Task: estimate the r²SCAN result for HfGe2O6 (C2/c).
Answer: 44 component of the elastic stiffness tensor in Voigt notation 39.3 GPa, 55 component of the elastic stiffness tensor in Voigt notation 44.0 GPa, 66 component of the elastic stiffness tensor in Voigt notation 73.9 GPa, 15 component of the elastic stiffness tensor in Voigt notation 0.7 GPa, 25 component of the elastic stiffness tensor in Voigt notation -4.0 GPa and 35 component of the elastic stiffness tensor in Voigt notation -3.9 GPa

Task: estimate the r2SCAN+rVV10 result for C17H23NO4 (P1).
Answer: principal EFG component Vzz at the N site -14.1 ×10²¹ V/m², asymmetry parameter of the electric field gradient at N 0.71, N NQCC (absolute value) 6.95 MHz and maximum nitrogen nuclear quadrupole resonance (NQR) frequency 6.44 MHz

Q: What does r²SCAN give for Rb2NaTiOF5 (I4mm)?
A: The ΔE_hull is 0.0 meV per atom, the atomization energy per atom is 4.76 eV per atom and the density is 3.86 g/cm3.

Q: What does HSE06 give for BaIn2B2O7 (Cmcm)?
A: The cell volume per atom is 14.3 Å³/atom.

Q: What does HSE06 + SOC give for n-type conduction in ThOS (P4/nmm)?
A: The S (300 K, doping 1e+18 cm⁻³) is -396 μV/K, the S (300 K, doping 1e+19 cm⁻³) is -205 μV/K and the S (300 K, doping 1e+20 cm⁻³) is -64 μV/K.

Q: What does HSE06 + SOC give for p-type conduction in Mg2SeS (R-3m)?
A: The maximum power factor divided by relaxation time at 300 K is 5.4 ×10¹⁰ W/(m K² s), the maximum power factor divided by relaxation time at 600 K is 18 ×10¹⁰ W/(m K² s) and the maximum power factor divided by relaxation time at 900 K is 37 ×10¹⁰ W/(m K² s).

Q: What does r2SCAN+rVV10 give for Mg2NF (001) covered by PaIr3 (100) (remark: this method failed a lab check: work of separation)?
A: The work of separation per unit area is 2.44 J/m^2.

Task: estimate the r2SCAN+U result for Ca3Mo2O7 (Cc) (300 K).
Answer: median mean free path of heat carriers 42 nm, median group velocity of heat-carrying phonons 3.5 km s⁻¹ and median lifetime of heat-carrying phonons 11 ps

Q: What does r2SCAN + SOC give for n-type conduction in CaAlO(BO3) (Ccc2)?
A: The maximum power factor divided by relaxation time at 300 K is 3.0 ×10¹⁰ W/(m K² s), the maximum power factor divided by relaxation time at 600 K is 8.4 ×10¹⁰ W/(m K² s) and the maximum power factor divided by relaxation time at 900 K is 15 ×10¹⁰ W/(m K² s).

Task: estimate the r²SCAN result for PuPd5 (Cmmm).
Answer: nearest-neighbour Pd–Pd distance 2.81 Å and shortest Pu–Pd bond length 2.86 Å

Q: What does r²SCAN give for BiRhTiO6 (P312)?
A: The O NQCC (absolute value) is 5.92 MHz and the maximum oxygen nuclear quadrupole resonance (NQR) frequency is 1.59 MHz.

Q: What does HSE06+D3(BJ) give for MgPt3S8 (R-3m)?
A: The calculated bandgap is 0.00 eV.

Q: What does r²SCAN give for CuV3Se6 (P-1)?
A: The cell volume per atom is 20.6 Å³/atom.

Q: What does r²SCAN give for the neutral point defect v_Sc in SrSc2S4 (Pnma) (Wyckoff 4c, x = 0.06, y = 0.25, z = 0.39, scandium-rich)?
A: The formation energy before geometry optimization is 9.82 eV.

Q: What does r2SCAN+rVV10 shifted to the HSE06 gap give for RbLiTeS3 (Cmcm)?
A: The calculated absorption edge offset above Eg is 0.27 eV, the direct absorption onset at α = 10 μm⁻¹ is 0.68 eV, the α_dir(589 nm) is 7.0 per μm and the ideal solar conversion efficiency of a 0.5 micron thick PV cell without phonon-assisted absorption is 5.0 %.

Q: What does r2SCAN+U give for NbV2O6 (P1) (at 600 K)?
A: The cutoff frequency for 50% of the phonon heat transport is 80 cm-1 and the cutoff frequency for 90% of the phonon heat transport is 292 cm-1.

Q: What does r2SCAN + SOC give for PbZnBr4 (I41/amd)?
A: The r2SCAN band gap with spin-orbit coupling is 2.97 eV.

Task: estimate the r2SCAN+U result for Na2MnOsO6 (I4/m).
Answer: real part of the dielectric constant at a wavelength of 633 nm 9.3 and optical dielectric constant (imaginary part, 633 nm) 4.0

Task: estimate the HSE06 result for Sr3Al2O6 (C2/c).
Answer: formation enthalpy -2.98 eV per atom
Experiment gives Sr3Al2O6 (Pa-3) a formation enthalpy of -3544.7 kJ/mol (298 K).

Task: estimate the PBEsol result for BeGeN2 (I-42d).
Answer: hole effective mass (harmonic mean over directions) 0.544 m0, GH 145.6 GPa, E_VRH 352.4 GPa, single-crystal elastic constant C11 319.5 GPa and single-crystal elastic constant C12 141.1 GPa

Task: estimate the r2SCAN+U result for MnGa2TeO8 (Cmmm) (300 K).
Answer: v_median of heat carriers along the axis of largest κ 3.7 km s⁻¹ and median τph (heat carriers, highest-κ direction) 11 ps

Q: What does r2SCAN+rVV10 give for Rb3Y2NpTe6 (C2/m)?
A: The valence band edge splitting ΔEv between spin channels is 0.64 eV and the opposite-spin CBM relative to the overall CBM is 0.15 eV.

Task: estimate the r2SCAN with HSE06 band edges result for an Y3Au2/SiGe (110) Schottky junction (remark: this method failed its lab check).
Answer: Schottky barrier Φn 0.64 eV and Schottky barrier Φp 0.40 eV

Q: What does PET-OMat-S (machine-learned potential) give for V8Zn (I4/mmm) (uniaxial strain ∥ [100]: +1%)?
A: The cell volume per atom is 13.6 Å³/atom.